NbW₂S₄Se₂ (space group #8), free-standing 2D crystal, thickness of 2 layers
functional: PBE+D3(BJ)
cleaving energy: 0.65 J/m^2